Within r²SCAN, Co3Lu2Si5 in C2/c, no. 15 is found to have a shortest Co–Si bond length of 2.22 Å and a shortest Lu–Si bond length of 2.81 Å.

FeRb2Br4 in I4/mmm, no. 139 was studied in MACE-MPA-0 (machine-learned potential) (remark: not the ground state), where its elastic modulus C44 equals 6.38 GPa, its ν (Hill average) equals 0.287, its longitudinal sound velocity vl (polycrystalline) equals 2.640 km/s, its polycrystalline shear wave velocity equals 1.442 km/s and its Debye temperature from elastic constants equals 146.4 K.

Within r²SCAN, BaTeF6 in Fdd2, no. 43 is found to have a density-of-states mass of conduction electrons of 5.4 mₑ, a Nc at room temperature of 3.1e+20 cm⁻³, an energy separation between the two lowest conduction bands of 0.03 eV, a hole effective mass mh* of 12 mₑ, a density of states effective mass of holes of 13 mₑ and a 300 K effective density of valence-band states NV of 1.2e+21 cm⁻³.

Within r2SCAN+rVV10, GaInZnTe3S in P1, no. 1 (remark: without LO-TO splitting) is found to have a highest phonon wavenumber at q = 0 (without LO–TO splitting) of 313 cm⁻¹.

Within Boltzmann equation in the hybrid HSE06, Ga10MgO16 in R3m, no. 160 (temperature: 300) is found to have a direction-averaged lattice thermal conductivity κ_lat at room temperature from the HSE06 phonon BTE of 12.49 W/m·K, a phonon thermal conductivity κph in the direction where it is lowest, from the Boltzmann equation with HSE06 at room temperature of 12.18 W/m·K, a ratio of maximum to minimum directional lattice thermal conductivity at room temperature from the Boltzmann transport equation with HSE06 of 1.08, a mode-averaged relative phonon linewidth ⟨Γ/ω⟩ (HSE06 + BTE, 300 K) of 1.73 % and a coherence fraction κC/κL at room temperature (HSE06, BTE) of 7.60 %.

The (010) face of Mo2La5O12 in P1, no. 1 (2 La termination above 4 O, from the bulk band edges) was studied in r2SCAN+U, where its surface ionization potential equals 2.5 eV.

Within r²SCAN, IrN2 in P21/c (+1.2% uniaxial strain along [010]) is found to have a lowest Γ-point phonon frequency excluding acoustic modes (imaginary reported as negative) of 174.5 cm⁻¹.

Within r²SCAN, Sr3Rh7Si2 in R-3m is found to have a CIE L* of 82, a CIELAB a* (+ red, − green) of 1, a CIELAB b* (+ yellow, − blue) of 9 and a chroma C* of 9.

loellingite FeAs2(001) on top of tetragonal CuInS2(101) was studied in r2SCAN+rVV10 with HSE06 band edges, where its valence band offset Ev(FeAs2) − Ev(CuInS2) equals 0.156 eV and its conduction band offset Ec(FeAs2) − Ec(CuInS2) equals 0.292 eV.

Al2Au4Ag3 in C2/m, no. 12 was studied in r²SCAN, where its DOS at the Fermi level (SOC included) equals 0.23 per eV per atom.

Within r2SCAN with HSE06 band edges, an In-site vacancy in InScCu2O4 in P-3m1, no. 164 (remark: further charges may be stable) is found to have a zero-phonon energy for electron capture at a centre of charge -2 of 0.97 eV, a Franck–Condon shift for electron capture at charge -2 of 0.53 eV, a mean energy of the phonons coupled to electron capture by a center of charge -2 of 63 meV, a lower bound on the HR factor for electron capture at charge -2 of 8.4 and a classical electron capture barrier ΔEb (initial charge -2) of 0.09 eV.

Hf4NiZn in P4/mcc was studied in r²SCAN, where its optical absorption per unit volume of a small spherical particle in water between 400 and 700 nm equals 20 μm²/μm³ and its optical absorption per unit volume of a small spherical particle in water between 700 and 1350 nm equals 5.0 μm²/μm³.

Within r2SCAN with HSE06 band edges, an O-site vacancy in CaSrO2 in I4_1/amd, no. 141 (remark: further charges may be stable) is found to have a zero-phonon energy for electron capture at a centre of charge +2 of 2.69 eV, a Franck–Condon shift for electron capture at charge +2 of 0.83 eV, a mean energy of the phonons coupled to electron capture by a center of charge +2 of 48 meV, a lower bound on the HR factor for electron capture at charge +2 of 17.3, a classical electron capture barrier ΔEb (initial charge +2) of 1.03 eV and a peak photon energy emitted if electron capture by the +2 charge state is radiative of 1.86 eV.

A neutral Rb-site vacancy (site 2 of 2) in Rb2Li4SbBi in Pmm2, no. 25 (32-atom supercell) was studied in WC (remark: doubtful), where its total magnetic moment per cell equals 0.339 μ_B and its maximum site-projected spin moment equals 0.051 μ_B.

Within r2SCAN+rVV10, Pr3SnTe2 in C2/c is found to have an atomic volume of 33 Å³/atom.

ZnPt2Mg8 in Immm, no. 71 was studied in r²SCAN, where its electronic DOS at the Fermi energy equals 0.34 per eV per atom.

Within r²SCAN, Pt3NbCa2Si4 in P-4m2, no. 115 (remark: metallic, and in good metals electrons carry most of the heat) is found to have a ratio of bulk to shear moduli (K/G) of 3.00, a P-wave velocity VP of 4.87 km/s, a transverse speed of sound of 2.34 km/s, a Debye-averaged speed of sound of 2.63 km/s, a characteristic Debye temperature Θ of 299 K and a κph,min of 0.77 W/m·K.

Within r2SCAN+rVV10, Rb2NaTlBr6 in P21/c is found to have a centre of gravity of the occupied Br 4p states with respect to the top of the valence band of -0.84 eV.

Within LAK, HgCd2SeTe2 in Cm, no. 8 (remark: doubtful: it includes the strain energy of another functional's geometry) is found to have a ΔEf of -0.5 eV atom⁻¹.

inverse trirutile WCr2O6 in P4_2/mnm, no. 136 was studied in r2SCAN+U, where its K0 equals 233 GPa.

Pt6TiY in P4/mmm, no. 123 was studied in r²SCAN, where its electron–phonon coupling constant λ equals 0.20, its partial λ of the lowest three phonon branches relative to λ_tot equals 27 %, its critical temperature for superconductivity equals 0.00 K, its superconducting Tc from anisotropic theory equals 0.00 K, its electronic specific heat coefficient γ including electron-phonon enhancement equals 9.7 mJ/(K² mol of formula units) and its DOS at EF summed over both spin channels equals 0.43 per eV per atom.

InNi2Y4Si4 in C2/m, no. 12 was studied in r²SCAN, where its average volume of yttrium atoms by Bader partitioning equals 15.6 Å^3, its average volume of nickel atoms by Bader partitioning equals 16.0 Å^3, its average volume of indium atoms by Bader partitioning equals 27.9 Å^3 and its average volume of silicon atoms by Bader partitioning equals 21.9 Å^3.

Within r²SCAN, ZnPd4Ca2Si3 in P-4m2, no. 115 is found to have a shear modulus of elasticity of 28.5 GPa, a Young's modulus E of 78.8 GPa, a ν of 0.38, a ρ of 6.14 g cm⁻³, a bulk modulus (K) of 111 GPa and a universal anisotropic index of 0.97.

Al2BaO4 in Ama2, no. 40 was studied in r²SCAN, where its Psp equals 83.8 μC/cm², its upper-bound estimate of the polarization reversal barrier Eb equals 131 meV per atom, its upper bound to the double-well depth of the polar distortion equals 113 meV per atom, its intrinsic coercive field Ec (upper bound) equals 51.1 MV/cm and its excess energy of the non-polar reference phase over the polar crystal equals 113 meV per atom.